First-principles data

According to r2SCAN meta-GGA, tetragonal LaMg4Si2 in #136 has an interband ε2 (3 eV) of 15 and an interband ε2 (5 eV) of 6.0.

According to r2SCAN meta-GGA, Sr2Pt3SnGe4 in P-4m2 has an interband ε2 (0.5 eV) of 78, an interband ε2 (0.75 eV) of 45, an interband ε2 (1 eV) of 28, an interband ε2 (1.25 eV) of 17, an interband ε2 (1.5 eV) of 19 and an interband ε2 (2 eV) of 16.

According to r2SCAN meta-GGA, tetragonal CoPt5Zn4 in #123 has an interband ε2 (0.5 eV) of 62, an interband ε2 (0.75 eV) of 38, an interband ε2 (1 eV) of 27, an interband ε2 (1.25 eV) of 26, an interband ε2 (1.5 eV) of 21 and an interband ε2 (2 eV) of 16.

According to r2SCAN meta-GGA, Pd6Ga2Sb in P-62m has an interband ε2 (3 eV) of 9.6 and an interband ε2 (5 eV) of 6.8.

At the r2SCAN meta-GGA level, La2RhGe6 in P-3m1 shows an interband ε2 (3 eV) of 19 and an interband ε2 (5 eV) of 9.3.

According to r2SCAN meta-GGA, tetragonal Pd12InSb3 in #123 has an interband ε2 (3 eV) of 11 and an interband ε2 (5 eV) of 6.6.

At the r2SCAN meta-GGA level, HfAuSi in Pnma shows an interband ε2 (3 eV) of 16 and an interband ε2 (5 eV) of 12.

According to r2SCAN meta-GGA, tetragonal MoCoZn2 in #99 has an interband ε2 (0.5 eV) of 28, an interband ε2 (0.75 eV) of 27, an interband ε2 (1 eV) of 33, an interband ε2 (1.25 eV) of 28, an interband ε2 (1.5 eV) of 29 and an interband ε2 (2 eV) of 31.